First-principles data

Formula & Space group & Functional & Density [g cm⁻³] & Energy above the convex hull of competing phases [meV atom⁻¹] & Atomization energy per atom [eV/atom] & Total density of states (TDOS) at E$_{F}$ [per eV per atom] \\
\hline
Ba$_{3}$TaSe$_{5}$ & P6$_{3}$/mcm & r2SCAN meta-GGA & 6.33 & 158 & 4.72 & 0.36 \\